Simulation summary

When Ag2 Au1 Ba8 (C2/m) is calculated with DFT (r2SCAN), the plasma frequency is 1.50 eV, the rms Fermi velocity is 2.40 ×10⁵ m/s, the resistivity times mean free path is 56.1 ×10⁻¹⁶ Ω m², the lowest plasma frequency is 1.18 eV, the highest plasma frequency is 1.88 eV and the resistivity times mean free path along best axis is 36.5 ×10⁻¹⁶ Ω m². When Al2 Fe1 Pt1 (Fm$\bar{3}$m) is calculated with DFT (r2SCAN), the plasma frequency is 2.66 eV, the rms Fermi velocity is 3.44 ×10⁵ m/s and the resistivity times mean free path is 25.6 ×10⁻¹⁶ Ω m². When double perovskite BaLaMn$_2$O$_6$ is calculated with r²SCAN+U, the plasma frequency is 3.51 eV, the rms Fermi velocity is 7.75 ×10⁵ m/s, the resistivity times mean free path is 31.0 ×10⁻¹⁶ Ω m², the lowest plasma frequency is 3.49 eV, the highest plasma frequency is 3.54 eV and the resistivity times mean free path along best axis is 30.7 ×10⁻¹⁶ Ω m². We ran DFT (r2SCAN) on La2Pd6Sn (P-3m1) and found that its plasma frequency is 3.51 eV, its rms Fermi velocity is 3.65 ×10⁵ m/s, its resistivity times mean free path is 17.7 ×10⁻¹⁶ Ω m², its lowest plasma frequency is 2.87 eV, its highest plasma frequency is 4.53 eV and its resistivity times mean free path along best axis is 12.0 ×10⁻¹⁶ Ω m². We ran DFT (r2SCAN) on Ir5 Ti4 Zn1 (P4/mmm) and found that its plasma frequency is 3.84 eV, its rms Fermi velocity is 3.49 ×10⁵ m/s, its resistivity times mean free path is 14.5 ×10⁻¹⁶ Ω m², its lowest plasma frequency is 2.21 eV, its highest plasma frequency is 4.43 eV and its resistivity times mean free path along best axis is 11.0 ×10⁻¹⁶ Ω m². When Bi2 La1 Ni1 (P4/nmm) is calculated with r²SCAN+rVV10, the plasma frequency is 3.96 eV, the rms Fermi velocity is 4.88 ×10⁵ m/s, the resistivity times mean free path is 17.8 ×10⁻¹⁶ Ω m², the lowest plasma frequency is 2.18 eV, the highest plasma frequency is 4.60 eV and the resistivity times mean free path along best axis is 13.7 ×10⁻¹⁶ Ω m². When Ag4 F4 S1 (C2/m) is calculated with DFT (r2SCAN), the plasma frequency is 2.33 eV, the rms Fermi velocity is 2.76 ×10⁵ m/s, the resistivity times mean free path is 27.6 ×10⁻¹⁶ Ω m², the lowest plasma frequency is 1.21 eV, the highest plasma frequency is 3.48 eV and the resistivity times mean free path along best axis is 13.8 ×10⁻¹⁶ Ω m². When Ag1 Cu1 Zn2 (I$\bar{4}$m2) is calculated with DFT (r2SCAN), the plasma frequency is 8.43 eV, the rms Fermi velocity is 13.1 ×10⁵ m/s, the resistivity times mean free path is 9.53 ×10⁻¹⁶ Ω m², the lowest plasma frequency is 6.90 eV, the highest plasma frequency is 9.10 eV and the resistivity times mean free path along best axis is 8.47 ×10⁻¹⁶ Ω m². We ran DFT (r2SCAN) on Au1 Ni1 Rh1 Zr1 (Pmmm) and found that its plasma frequency is 2.60 eV, its rms Fermi velocity is 5.18 ×10⁵ m/s, its resistivity times mean free path is 45.7 ×10⁻¹⁶ Ω m², its lowest plasma frequency is 2.42 eV, its highest plasma frequency is 2.80 eV and its resistivity times mean free path along best axis is 41.4 ×10⁻¹⁶ Ω m². When Au2 Cu1 Sn4 (C2/m) is calculated with DFT (r2SCAN), the plasma frequency is 6.56 eV, the rms Fermi velocity is 10.0 ×10⁵ m/s, the resistivity times mean free path is 12.1 ×10⁻¹⁶ Ω m², the lowest plasma frequency is 6.14 eV, the highest plasma frequency is 6.77 eV and the resistivity times mean free path along best axis is 11.5 ×10⁻¹⁶ Ω m². When Ba2 Ca1 Pt1 Sr1 (P4/mmm) is calculated with DFT (r2SCAN), the plasma frequency is 2.69 eV, the rms Fermi velocity is 4.08 ×10⁵ m/s, the resistivity times mean free path is 30.5 ×10⁻¹⁶ Ω m², the lowest plasma frequency is 2.61 eV, the highest plasma frequency is 2.84 eV and the resistivity times mean free path along best axis is 26.9 ×10⁻¹⁶ Ω m². We ran DFT (r2SCAN) on Ag9 Pd4 Sc11 (Cmmm) and found that its plasma frequency is 3.65 eV, its rms Fermi velocity is 3.75 ×10⁵ m/s, its resistivity times mean free path is 15.1 ×10⁻¹⁶ Ω m², its lowest plasma frequency is 3.18 eV, its highest plasma frequency is 4.12 eV and its resistivity times mean free path along best axis is 12.9 ×10⁻¹⁶ Ω m². When Ag2 Cu1 O2 (Immm) is calculated with r²SCAN+U, the plasma frequency is 1.32 eV, the rms Fermi velocity is 2.54 ×10⁵ m/s, the resistivity times mean free path is 90.7 ×10⁻¹⁶ Ω m², the lowest plasma frequency is 0.90 eV, the highest plasma frequency is 1.80 eV and the resistivity times mean free path along best axis is 55.1 ×10⁻¹⁶ Ω m². We ran DFT (r2SCAN) on Y4Ru2Pt (R-3m) and found that its plasma frequency is 3.32 eV, its rms Fermi velocity is 4.60 ×10⁵ m/s, its resistivity times mean free path is 21.4 ×10⁻¹⁶ Ω m², its lowest plasma frequency is 2.98 eV, its highest plasma frequency is 3.48 eV and its resistivity times mean free path along best axis is 19.6 ×10⁻¹⁶ Ω m². When NiSbSe4 (P2/m) is calculated with r²SCAN+rVV10, the plasma frequency is 2.23 eV, the rms Fermi velocity is 3.69 ×10⁵ m/s, the resistivity times mean free path is 39.9 ×10⁻¹⁶ Ω m², the lowest plasma frequency is 1.97 eV, the highest plasma frequency is 2.66 eV and the resistivity times mean free path along best axis is 30.6 ×10⁻¹⁶ Ω m². When Cu1 Pd4 Zn8 (Pmm2) is calculated with DFT (r2SCAN), the plasma frequency is 6.00 eV, the rms Fermi velocity is 8.85 ×10⁵ m/s, the resistivity times mean free path is 12.8 ×10⁻¹⁶ Ω m², the lowest plasma frequency is 5.24 eV, the highest plasma frequency is 7.18 eV and the resistivity times mean free path along best axis is 9.24 ×10⁻¹⁶ Ω m². When Mo1 Ta5 (C2/m) is calculated with DFT (r2SCAN), the plasma frequency is 6.74 eV, the rms Fermi velocity is 5.43 ×10⁵ m/s, the resistivity times mean free path is 6.13 ×10⁻¹⁶ Ω m², the lowest plasma frequency is 5.21 eV, the highest plasma frequency is 7.63 eV and the resistivity times mean free path along best axis is 4.66 ×10⁻¹⁶ Ω m². We ran DFT (r2SCAN) on Au2 Mg1 Pd3 (Cmmm) and found that its plasma frequency is 5.11 eV, its rms Fermi velocity is 7.02 ×10⁵ m/s, its resistivity times mean free path is 15.1 ×10⁻¹⁶ Ω m², its lowest plasma frequency is 4.67 eV, its highest plasma frequency is 5.40 eV and its resistivity times mean free path along best axis is 13.4 ×10⁻¹⁶ Ω m². We ran DFT (r2SCAN) on BaMg6Ag2 (P4/mmm) and found that its plasma frequency is 5.82 eV, its rms Fermi velocity is 8.22 ×10⁵ m/s, its resistivity times mean free path is 12.8 ×10⁻¹⁶ Ω m², its lowest plasma frequency is 4.59 eV, its highest plasma frequency is 6.35 eV and its resistivity times mean free path along best axis is 10.7 ×10⁻¹⁶ Ω m². We ran DFT (r2SCAN) on Y2Fe3CoSi4 (P-4m2) and found that its plasma frequency is 2.95 eV, its rms Fermi velocity is 3.22 ×10⁵ m/s, its resistivity times mean free path is 19.6 ×10⁻¹⁶ Ω m², its lowest plasma frequency is 2.90 eV, its highest plasma frequency is 3.06 eV and its resistivity times mean free path along best axis is 18.6 ×10⁻¹⁶ Ω m². When Fe8 Hf3 Zn1 (R3m) is calculated with DFT (r2SCAN), the plasma frequency is 2.83 eV, the rms Fermi velocity is 2.28 ×10⁵ m/s, the resistivity times mean free path is 17.5 ×10⁻¹⁶ Ω m², the lowest plasma frequency is 2.62 eV, the highest plasma frequency is 2.93 eV and the resistivity times mean free path along best axis is 16.2 ×10⁻¹⁶ Ω m². We ran DFT (r2SCAN) on InSe2 (Cmcm) and found that its plasma frequency is 3.23 eV, its rms Fermi velocity is 7.80 ×10⁵ m/s, its resistivity times mean free path is 44.3 ×10⁻¹⁶ Ω m², its lowest plasma frequency is 0.75 eV, its highest plasma frequency is 5.35 eV and its resistivity times mean free path along best axis is 18.5 ×10⁻¹⁶ Ω m². We ran DFT (r2SCAN) on Ge1 Sb1 Sc4 Se2 (P2/m) and found that its plasma frequency is 3.59 eV, its rms Fermi velocity is 6.32 ×10⁵ m/s, its resistivity times mean free path is 24.3 ×10⁻¹⁶ Ω m², its lowest plasma frequency is 3.47 eV, its highest plasma frequency is 3.72 eV and its resistivity times mean free path along best axis is 23.0 ×10⁻¹⁶ Ω m². When Al1 Ba1 Si2 Zn1 (I$\bar{4}$m2) is calculated with DFT (r2SCAN), the plasma frequency is 4.19 eV, the rms Fermi velocity is 5.98 ×10⁵ m/s, the resistivity times mean free path is 19.4 ×10⁻¹⁶ Ω m², the lowest plasma frequency is 3.27 eV, the highest plasma frequency is 4.59 eV and the resistivity times mean free path along best axis is 17.5 ×10⁻¹⁶ Ω m².